Computed values

| Crystal | Symmetry | Functional | Remark | Magnetic moment [μB per formula unit] |
|---|---|---|---|---|
| LiY2RuO6 | P21/c | HISS | not the ground state | 3.0 |
| Sr4Fe2In2O9 | Fmmm | PBE+U | - | 0.00 |
| Al₂SrTe₄ | I422 | r²SCAN+rVV10 | - | 0.00 |
| Cd₄CoMo₁₂O₄₈Zn₇ | C2 | r²SCAN+U | the magnetic order is undecided | 3.00 |
| CdCs₂GeTe₄ | I4̄2m | r²SCAN+rVV10 | - | 0.00 |
| Nb₃Pt₂V₃ | R32 | r2SCAN meta-GGA | - | 0.76 |
| Fe3VO6 | C2 | r²SCAN+U | - | 0.00 |
| CuNaO₂ | C2/m | r²SCAN+U | - | 0.00 |